We ran r²SCAN+D3(BJ) on Ga2SeS4 in C2/m, #12 (remark: doubtful: the cell and its end members may not have kept one structure) and found that its excess enthalpy over a mechanical mixture of C2/m Ga2Se5 and C2/m Ga2S5 is -66.11 meV/atom.